InBe2RbF8 in C2/m, #12 / r²SCAN / formation energy from the elements -3.21 eV atom⁻¹
Ta4BS5 in C2/m, #12 / r²SCAN / formation energy from the elements -1.15 eV atom⁻¹
YCoGe2 in Cmcm / GGA-PBEsol / formation energy from the elements -0.72 eV atom⁻¹
AlGaAu2O4 in P-3m1, #164 / r²SCAN / formation energy from the elements -1.70 eV atom⁻¹
Ti4AuC2Sb in P-6m2 / GGA-PBEsol / formation energy from the elements -0.74 eV atom⁻¹
Hf3Te in Pm-3m, #221 / r²SCAN / formation energy from the elements -0.16 eV atom⁻¹
ZrHf3Sc4 in C2/m, #12 / r²SCAN / formation energy from the elements 0.07 eV atom⁻¹
CaSeO4 in Cmce, #64 / GGA-PBEsol / formation energy from the elements -1.73 eV atom⁻¹; vs expt.: CaSeO4 (phase not stated): formation enthalpy -265.25 kcal/mol (298 K)
CuLaSe2 in P2/m, #10 / r2SCAN+rVV10 / formation energy from the elements -1.45 eV atom⁻¹
Mg6Tl2N in Fm-3m / r2SCAN+SOC / formation energy from the elements -0.30 eV atom⁻¹
Ga2TeS4 in C2/m, #12 / r2SCAN+D3(BJ) / formation energy from the elements -0.61 eV atom⁻¹
Mg3HgSTe3 in R3m, #160 / GGA-PBEsol / formation energy from the elements -0.74 eV atom⁻¹
Fe13Ga3 in Pm-3m / r²SCAN / formation energy from the elements -0.08 eV atom⁻¹
Rb3AsF7 in P4/mbm, #127 / r²SCAN / formation energy from the elements -2.64 eV atom⁻¹
CuAu-type InCuTe2 / r2SCAN+rVV10 / formation energy from the elements -0.33 eV atom⁻¹; vs expt.: InCuTe2 (I-42d): formation enthalpy -107.1 kJ/mol
RuFeTa6 in I4/mmm, #139 / r²SCAN / formation energy from the elements -0.16 eV atom⁻¹